DFT results

CrPd9Au2 in P4/mmm by r²SCAN => unit cell dimension a 3.934 Å, c-axis lattice parameter 11.87 Å, density 12.68 g/cm^3, mean NN distance 2.755 Å